First-principles data

We ran rVV10 on Nb2VMn3 (space group P63/mmc) (spins parallel) (remark: doubtful) and found that its magnetic moment per atom is 0.35 μ_B/atom.